Calculated properties

tetragonal InSm2Ge2 in P4/mbm
functional: DFT (r2SCAN)
(1/ρ)(dρ/dT) at 300 K: 0.35 % per K
electrical resistivity at 77 K: 9.9 μΩ·cm
electrical resistivity ρ at 300 K of a 8 nm wire oriented along the most favourable of the three axes: 50 μΩ·cm
current-weighted average electron MFP ⟨ℓ⟩ at 300 K: 4.5 nm
Drude scattering time τ at 300 K: 7.8 fs
κ_e (Wiedemann–Franz, 300 K): 14 W m⁻¹ K⁻¹

hexagonal Ni4HoB in P6/mmm
functional: DFT (r2SCAN)
(1/ρ)(dρ/dT) at 300 K: 0.38 % per K
electrical resistivity at 77 K: 2.7 μΩ·cm
electrical resistivity ρ at 300 K of a 8 nm wire oriented along the most favourable of the three axes: 16 μΩ·cm
current-weighted average electron MFP ⟨ℓ⟩ at 300 K: 9.3 nm
Drude scattering time τ at 300 K: 20 fs
κ_e (Wiedemann–Franz, 300 K): 40 W m⁻¹ K⁻¹

Zr10Ga6C in P-31m
functional: DFT (r2SCAN)
(1/ρ)(dρ/dT) at 300 K: 0.36 % per K
electrical resistivity at 77 K: 24 μΩ·cm
electrical resistivity ρ at 300 K of a 8 nm wire oriented along the most favourable of the three axes: 85 μΩ·cm
current-weighted average electron MFP ⟨ℓ⟩ at 300 K: 2.1 nm
Drude scattering time τ at 300 K: 6.4 fs
κ_e (Wiedemann–Franz, 300 K): 5.2 W m⁻¹ K⁻¹

hexagonal Au5Ba in P6/mmm
functional: DFT (r2SCAN)
(1/ρ)(dρ/dT) at 300 K: 0.34 % per K
electrical resistivity at 77 K: 6.4 μΩ·cm
electrical resistivity ρ at 300 K of a 8 nm wire oriented along the most favourable of the three axes: 24 μΩ·cm
current-weighted average electron MFP ⟨ℓ⟩ at 300 K: 5.3 nm
Drude scattering time τ at 300 K: 5.6 fs
κ_e (Wiedemann–Franz, 300 K): 27 W m⁻¹ K⁻¹

rock-salt ScSe in Fm-3m
functional: DFT (r2SCAN)
(1/ρ)(dρ/dT) at 300 K: 0.34 % per K
electrical resistivity at 77 K: 14 μΩ·cm
electrical resistivity ρ at 300 K of a 8 nm wire oriented along the most favourable of the three axes: 72 μΩ·cm
current-weighted average electron MFP ⟨ℓ⟩ at 300 K: 1.7 nm
Drude scattering time τ at 300 K: 2.1 fs
κ_e (Wiedemann–Franz, 300 K): 11 W m⁻¹ K⁻¹

MgRu6P4 in P-6m2
functional: DFT (r2SCAN)
(1/ρ)(dρ/dT) at 300 K: 0.37 % per K
electrical resistivity at 77 K: 6.8 μΩ·cm
electrical resistivity ρ at 300 K of a 8 nm wire oriented along the most favourable of the three axes: 38 μΩ·cm
current-weighted average electron MFP ⟨ℓ⟩ at 300 K: 4.6 nm
Drude scattering time τ at 300 K: 9.9 fs
κ_e (Wiedemann–Franz, 300 K): 17 W m⁻¹ K⁻¹